Calculated properties

Ca2NiN2 in C2/m
functional: r²SCAN
rigidity modulus: 38.8 GPa
elastic modulus: 100 GPa
Poisson's ratio: 0.30
theoretical density: 3.68 g/cm3
bulk modulus: 78.0 GPa
universal anisotropy: 2.1

TlLaSe2 in R-3m
functional: r2SCAN+rVV10
rigidity modulus: 21 GPa
elastic modulus: 55 GPa

Y2Mg3Zn2 in C2/m
functional: r²SCAN
rigidity modulus: 17.4 GPa
elastic modulus: 46.7 GPa
Poisson's ratio: 0.34
theoretical density: 3.92 g/cm3
bulk modulus: 47.4 GPa
universal anisotropy: 6.8

Y6SnS5 in C2/m
functional: r²SCAN
rigidity modulus: 51.7 GPa
elastic modulus: 129 GPa
Poisson's ratio: 0.25
theoretical density: 4.96 g/cm3
bulk modulus: 87.0 GPa
universal anisotropy: 1.2

ScPS4 (scandium thiophosphate) in P2_1/c
functional: r2SCAN+rVV10
rigidity modulus: 15.1 GPa
elastic modulus: 38.1 GPa
Poisson's ratio: 0.26
theoretical density: 2.59 g/cm3
bulk modulus: 22.7 GPa
universal anisotropy: 3.7

Ba8IrPt2 in C2/m
functional: r²SCAN
rigidity modulus: 8.9 GPa
elastic modulus: 22.9 GPa
Poisson's ratio: 0.28
theoretical density: 5.39 g/cm3
bulk modulus: 17.1 GPa
universal anisotropy: 0.30

LiMg2InS4 in P4/mmm
functional: r²SCAN
rigidity modulus: 50 GPa
elastic modulus: 124 GPa

Sc4Sn2CN in P-3m1
functional: r²SCAN
rigidity modulus: 74.3 GPa
elastic modulus: 181 GPa
Poisson's ratio: 0.22
theoretical density: 5.24 g/cm3
bulk modulus: 108 GPa
universal anisotropy: 0.03

La2MgCoBi in P4/mmm
functional: r2SCAN+rVV10
rigidity modulus: 35.3 GPa
elastic modulus: 88.0 GPa
Poisson's ratio: 0.24
theoretical density: 7.11 g/cm3
bulk modulus: 57.3 GPa
universal anisotropy: 0.12

LaCuO3 in Ama2
functional: r²SCAN
rigidity modulus: 55.1 GPa
elastic modulus: 144 GPa
Poisson's ratio: 0.31
theoretical density: 5.98 g/cm3
bulk modulus: 123 GPa
universal anisotropy: 0.55

Ti6AuSb in Pm-3
functional: r²SCAN
rigidity modulus: 75.2 GPa
elastic modulus: 189 GPa
Poisson's ratio: 0.26
theoretical density: 7.40 g/cm3
bulk modulus: 129 GPa
universal anisotropy: 0.03

Li7Mn9Rh7O32 in R3m
functional: r2SCAN+U
rigidity modulus: 64 GPa
elastic modulus: 164 GPa

TaNbNi in Ima2
functional: r²SCAN
rigidity modulus: 81.3 GPa
elastic modulus: 217 GPa
Poisson's ratio: 0.33
theoretical density: 11.9 g/cm3
bulk modulus: 217 GPa
universal anisotropy: 0.22

Pd6AlSb2 in P-62m
functional: r²SCAN
rigidity modulus: 38.8 GPa
elastic modulus: 107 GPa
Poisson's ratio: 0.38
theoretical density: 10.2 g/cm3
bulk modulus: 138 GPa
universal anisotropy: 2.3

NbW3Mo4 in Pmmm
functional: r²SCAN
rigidity modulus: 130 GPa
elastic modulus: 336 GPa
Poisson's ratio: 0.30
theoretical density: 13.4 g/cm3
bulk modulus: 277 GPa
universal anisotropy: 0.20

LaMg3Ga2 in C2/m
functional: r²SCAN
rigidity modulus: 35.1 GPa
elastic modulus: 86.5 GPa
Poisson's ratio: 0.23
theoretical density: 4.24 g/cm3
bulk modulus: 53.9 GPa
universal anisotropy: 0.78